Within r²SCAN+rVV10, C6H14Cl6N2Pt (space group R-3m) is found to have a rigidity modulus of 8.9 GPa, a Young's modulus (Y) of 23.3 GPa, a Poisson's ratio of 0.32, a calculated density of 2.74 g/cc, a bulk modulus under hydrostatic loading of 20.7 GPa and an elastic anisotropy index Aᵁ of 3.1.
Within HSE06 hybrid DFT, Gd on Al's site in amorphous Al2O3 (remark: this method missed its lab check; a learned potential made the glass; only 2 of 6 sites gave a value) is found to have a σ of the vertical level E − EV over sites, q = +1 → 0 of 0.26 eV.
Sn vacancy in AgCuCdSnSe4 (space group I-4) (in the growth that favours it most) was studied in r²SCAN+rVV10 with HSE06 band edges, where its E_form at the VBM (q = +2) equals 2.11 eV, its E_form at the VBM (q = +1) equals 2.28 eV, its E_form at the VBM (q = -1) equals 3.00 eV, its E_form at the VBM (q = -2) equals 3.76 eV and its E_form at the VBM (q = -3) equals 4.83 eV.
orthorhombic Mg3CdO4 (space group Cmmm) was studied in HSE06 hybrid DFT, where its electronic dielectric constant equals 3.45, its refractive index n equals 1.86, its birefringence δ equals 0.010, its R (below Eg) equals 0.090 and its electronic polarizability αe equals 8.89 Å³ per formula unit.
Within r2SCAN meta-GGA, tetragonal La2DyAg (space group I4/mmm) is found to have a magnetization M of 1.23 μ_B/atom.
B19 MoPt (biaxially strained by -2.4% in the (010) plane, cell otherwise fixed) was studied in DFT (PBEsol), where its calculated E_gap equals 0.00 eV.
Within r²SCAN+rVV10, KNpH2F8 (space group P-1) is found to have an energy above the convex hull of 29 meV/atom, an atomisation energy per atom of 4.37 eV/atom, a calculated density of 4.28 g/cc and a formation energy with SOC of -2.914 eV/atom.
Within RPA+ on r²SCAN's orbitals, V migration by the interstitial mechanism in BAs (zinc-blende, charge 0, unpaired electrons: 1) (remark: If the spin changes on the way, to 3 unpaired electrons, the barrier in r2SCAN could be as low as 2.75 eV; If the spin changes on the way, to 3 unpaired electrons, the barrier in HSE06 could be as low as 2.60 eV; this method missed its lab check) is found to have a migration energy for three-dimensional diffusion of 3.28 eV.
Within r2SCAN meta-GGA, Zr2CuAl3 (space group R-3m) is found to have a Curie temperature of 218 K, a magnetic ordering temperature in the mean-field approximation of 399 K, a θCW of 399 K and a spin wave (SW) bandwidth WSW of 513 meV.
tetragonal MgAl2Se4 (space group I-4) was studied in r²SCAN+rVV10, where its calculated density equals 3.72 g/cc, its E_hull (compound itself excluded from the hull) equals -20 meV/atom and its atomisation energy per atom equals 4.03 eV/atom.
A (100) slab of monoclinic AgAuCl4 (silver tetrachloroaurate) (space group C2/c) (top layer Cl, then Cl and AgAu, from the bulk band edges) was studied in HSE06 hybrid DFT, where its E_vac − E_VBM equals 7.66 eV.
rhombohedral VBSe3 (space group R-3) was studied in r²SCAN+SOC, where its spin-only magnetisation equals 0.14 T.
triclinic CsBiCuF6 (space group P1) was studied in r2SCAN meta-GGA, where its energy above the convex hull equals 64 meV/atom, its atomisation energy per atom equals 3.76 eV/atom, its calculated density equals 4.91 g/cc and its formation energy with SOC equals -2.351 eV/atom.
CdRu on top of a-Al2O3 was studied in r²SCAN with HSE06 band edges (remark: a learned potential made the glass; doubtful), where its Schottky barrier to the valence band equals 4.47 eV.
Within r2SCAN meta-GGA, orthorhombic TiCuAu4 (space group Pmmm) is found to have a calculated Eg (with SOC) of 0.00 eV.
tetragonal TaMoNi14 (space group P4/mmm) was studied in r2SCAN meta-GGA, where its minimum Ni–Ni interatomic distance equals 2.46 Å, its nearest-neighbour bond length d(Mo–Ni) equals 2.52 Å and its nearest-neighbour bond length d(Ta–Ni) equals 2.52 Å.
Y2Mg3Au2 (space group C2/m) was studied in r2SCAN meta-GGA, where its yttrium 4d density of states at the Fermi energy per eV per yttrium atom equals 0.95 and its gold 5d density of states at the Fermi energy per eV per gold atom equals 0.053.
tetragonal IrNiGe (space group P4/nmm) was studied in AM05, where its average DOS within approximately ±0.2 eV of the Fermi level equals 0.897 states/eV per atom.
Within optB86b-vdW, monoclinic CoPb2 (space group C2/m) is found to have an average DOS within approximately ±0.2 eV of the Fermi level of 0.789 states/eV per atom, an electron spin polarization in an energy window around EF of -34.18 % and a largest atomic spin magnetic moment of 0.982 μB.
marcasite FeTe2 (space group Pnnm) was studied in DFT (PBEsol), where its ΔHf equals -0.24 eV/atom. As measured, it has a formation enthalpy of -17.2 kcal/mol (298 K).
trigonal FeNi3Ga2 (space group P-3m1) was studied in r2SCAN meta-GGA, where its normalized volume derivative of the magnetic moment, (V/M)(dM/dV) equals 0.65 and its bulk modulus under hydrostatic loading equals 182 GPa.
Within GAM, tetragonal Ir5Ni (space group P4/mmm) (lattice fixed to that of Ir5Pt) is found to have an average DOS within approximately ±0.2 eV of the Fermi level of 1.376 states/eV per atom.
AcAsO (space group Cmcm) was studied in r2SCAN meta-GGA, where its λ_dip (reflectance) equals 550 nm and its reflectance at the dip minimum equals 14 %.
Within r2SCAN meta-GGA, a (001)-oriented monoclinic KLiHgGe surface (space group P2_1/m) is found to have a surface formation energy of 0.17 J/m².